compound, symmetry, measured, theory, characteristic Debye temperature Θ [K]
PtHg2, P4/mmm, "Debye temperature = 167 K (tetragonal, 199Hg Mössbauer recoil-free fraction)", r2SCANh, 175